Calculated properties

[r²SCAN] Li3CrU2S6 [P-1]: DOS effective mass m_d* of the conduction band = 6.5 m0, effective density of states in the conduction band at 300 K = 4.1e+20 per cm³, energy difference from the first conduction band to the next with the same spin = 0.00 eV, spin splitting between the conduction band edges = 0.50 eV, hole mass = 1.9 m0, m_dh* = 1.7 m0
[r2SCAN+rVV10] Y2Mn2Te5 [#12]: maximum local moment m_max = 4.43 μB, magnetization = 0.00 T, FM stabilisation energy against the most favourable competing order = -65 meV per magnetic atom
[r²SCAN] MnCuAu5 [#123]: density of states at the Fermi energy = 0.23 per eV per atom
[r²SCAN] Ag4InGa [#63]: distance from Ga to its farthest first-shell neighbor = 2.938 Å
[r²SCAN] Ba2SrAg2 [#127]: density of states at the Fermi energy = 0.64 per eV per atom
[GGA-PBEsol] TiNb5W2Al4 [#107], +1.2% [110]/[001] shear strain: lowest optical phonon frequency at Γ (imaginary shown as negative) = 43.88 cm-1
[HSE] La2Al2SeS3 [Pm]: theoretical electronic band gap = 1.27 eV
[r²SCAN] Sr3AgSbO6 [#167]: 4d orbital population per Ag atom (occupied states) = 9.9, band center ε_4d − E_VBM of occupied Ag states = -2.11 eV, 5s orbital population per Sb atom (occupied states) = 0.7, band center ε_5s − E_VBM of occupied Sb states = -7.78 eV, 5p orbital population per Sb atom (occupied states) = 1.1, band center ε_5p − E_VBM of occupied Sb states = -4.58 eV
[r2SCAN+rVV10] BaTeSe3 [#62]: elastic tensor component C44 = 12.3 GPa, elastic tensor component C55 = 24.1 GPa, elastic tensor component C66 = 9.9 GPa
[r²SCAN] LiCrS2 [#164], at a temperature of 600 K: κ-weighted median phonon group velocity for transport along the most conductive direction = 3.0 km s⁻¹, median phonon lifetime (heat-carrying modes, κ_max direction) = 2.6 ps
[GGA-PBEsol] LuCuSi [P63mc]: lowest optical phonon frequency at Γ (imaginary shown as negative) = 108.4 cm-1
[r2SCAN+rVV10] monolayer Sb2Te3 on Ti3C2Cl2: unrelaxed work of adhesion = 0.232 J/m^2, monolayer–substrate separation = 3.542 Å, contact work function = 4.527 eV, vacuum level with the sheet relative to that without it = 0.050 eV
[r2SCAN+SOC] beta-germanium diselenide [#14], electrons: absolute Seebeck coefficient S(T = 300 K) at doping level N = 1e+18 cm⁻³ = -532 μV K⁻¹, absolute Seebeck coefficient S(T = 300 K) at doping level N = 1e+19 cm⁻³ = -337 μV K⁻¹, absolute Seebeck coefficient S(T = 300 K) at doping level N = 1e+20 cm⁻³ = -161 μV K⁻¹, absolute Seebeck coefficient S(T = 300 K) at doping level N = 1e+21 cm⁻³ = -20 μV K⁻¹
[r²SCAN] B-type aluminum metaphosphate [#14], O and P on each other's sites, charge: 0 (remark: ends as another defect, in which an exchanged atom lies far from the site that it was given): energy cost of swapping two nearby atoms = 11.20 eV
[HSE] zincite (zinc(II) oxide), aluminum–hydrogen defect pair (Al_Zn–H_i): complex binding energy ((Al_Zn–H_i) (q = +2) formed from Al_Zn (q = +1) + H_i (q = +1), positive means attraction) = -0.53 eV
[GW (G0W0@r2SCAN)] MgCoF4 [#109]: theoretical E_g^dir = 6.49 eV, theoretical electronic band gap E_g with SOC included = 6.44 eV, quasiparticle weight at the valence band maximum = 0.76, quasiparticle renormalization factor Z at the CBM = 0.75